DFT results

Compound; Symmetry; Theory; Result
Zr4C3S; P63/mmc; r²SCAN; "unit cell volume 229.3 Å³; number of formula units Z 2"
CuPt; P4/mmm; PBE; "volume of the unit cell 27.78 Å³; number of atoms in the cell 2"
hP12-tungsten diboride; P63/mmc; BLYP; volume of the unit cell (Z = 4) 114.1 Å³
LaMgNi2Sn2; P-3m1; r²SCAN; volume of the conventional unit cell (6 atoms) 123.5 Å³